Within r2SCAN meta-GGA, Ir3Zn2B2 [P-4m2] is found to have a unit cell volume of 85.40 Å³ and a number of formula units Z of 1.
AgAl4Si [P4/mmm] was studied in r2SCAN meta-GGA, where its unit cell volume (6 atoms) equals 109.2 Å³.
K3Pt4Ge2 [P-62m] was studied in r2SCAN+rVV10, where its unit cell volume (9 atoms) equals 232.4 Å³ and its volume per atom equals 25.82 Å³.
Within HSE06 hybrid DFT, Ti2Mo2C3 [P-1] is found to have a unit cell volume (Z = 1) of 78.68 Å³.
Cd3SSeTe [P3m1] was studied in PET-OMat-S (machine-learned potential), where its unit cell volume (6 atoms) equals 146.2 Å³.
Within r2SCAN+rVV10, In8CAs7S31F [P1] is found to have a unit cell volume of 1197 Å³ and a number of atoms in the cell of 48.
fcc titanium was studied in CHGNet 0.3.0 (machine-learned potential), where its unit cell volume (4 atoms) equals 69.74 Å³.
Al4Te2SeS [P3] was studied in DFT-LDA, where its unit cell volume equals 624.7 Å³ and its number of formula units Z equals 3.
Mg4Pd3In [P4/mmm] was studied in PET-OMat-S (machine-learned potential) (remark: doubtful: it relaxed to a cell whose proportions differ from the given one's by over 8%), where its unit cell volume (8 atoms) equals 141.0 Å³.
Within HSE06 hybrid DFT, MoPd3 [I4/mmm] is found to have a unit cell volume (Z = 2) of 117.0 Å³ and a volume per atom of 14.62 Å³.
Within DFT-LDA, SiSn [P63mc] is found to have a unit cell volume of 427.4 Å³ and a number of formula units Z of 8.
Within r2SCAN meta-GGA, ZrTiNb [P-6m2] is found to have a unit cell volume (Z = 1) of 57.82 Å³.
LiMn2O3(OH)3 [Cm] was studied in r2SCAN meta-GGA, where its unit cell volume (Z = 2) equals 197.8 Å³ and its volume per atom equals 8.240 Å³.
Re3Ru [Imm2] was studied in DFT (PBEsol), where its unit cell volume equals 113.9 Å³ and its number of atoms in the cell equals 8.
Within optB88-vdW, InRhPdZn [F-43m] is found to have a unit cell volume (16 atoms) of 252.3 Å³.
CoNiCuAl2 [P3m1] was studied in EAM (force field), where its unit cell volume equals 74.50 Å³ and its number of atoms in the cell equals 5.